r²SCAN+U predicts that VO [Pmmn, no. 59] has a net spin moment of 0.00 μB per atom.
r2SCAN gives Y2O3 [R-3c, no. 167] a volumetric mass density of 5.15 g/cm3, a decomposition energy (negative if stable) of 50 meV/atom and an energy of cohesion of 7.16 eV/atom. In the lab, Y2O3 (cubic, Ia-3) shows a density of 5.03 g/cm³ (X-ray density) and a cohesive energy of 7.2726 eV per atom (0 K).